Simulation summary

1. La₂Mn₃Cu₉P₇ (P6̄): phonons alone in PBEsol, with the spins held in order, at 300 K phonon-limited mean free path of electrons at 300 K 3.6 nm, phonon-limited resistivity at 300 K 183.33 μΩ cm